With PBEsol+DMFT, we obtain for Pt5PdNi6 in Immm, orthorhombic a Sommerfeld constant of 91.18 mJ/(mol K²).
With PBEsol+DMFT, we obtain for TaMoC2 in P-6m2, hexagonal a Sommerfeld constant of 5.232 mJ/(mol K²).
With PBEsol+DMFT, we obtain for MoMn2Ga in Fm-3m, cubic a Sommerfeld constant of 52.72 mJ/(mol K²).
Calculations on NbGeTe4 in Cmc2_1, orthorhombic with PBEsol+DMFT yield a Sommerfeld constant of 8.718 mJ/(mol K²).
With PBEsol+DMFT, we obtain for Hf3Ti2In in Cmmm, orthorhombic a Sommerfeld constant of 19.602 mJ/(mol K²).
Calculations on Ta3Ti3Ge2Si in P-62m, hexagonal with PBEsol+DMFT yield a Sommerfeld constant of 12.996 mJ/(mol K²).
Calculations on NbVSe4 in R3m (1 + 1 superlattice) with PBEsol+DMFT yield a Sommerfeld constant of 18.300 mJ/(mol K²).
With PBEsol+DMFT, we obtain for Hf3TiFe2 in Amm2 a Sommerfeld constant of 25.806 mJ/(mol K²).
With PBEsol+DMFT, we obtain for NiZnTe in F-43m, cubic a Sommerfeld constant of 2.223 mJ/(mol K²).
With PBEsol+DMFT, we obtain for Hf6Fe5Co in Immm, orthorhombic a Sommerfeld constant of 32.78 mJ/(mol K²).
Calculations on Pd2NiSn in P4/mmm with PBEsol+DMFT yield a Sommerfeld constant of 6.196 mJ/(mol K²).
With PBEsol+DMFT, we obtain for Ti4AgSiN2 in P-6m2, hexagonal a Sommerfeld constant of 10.408 mJ/(mol K²).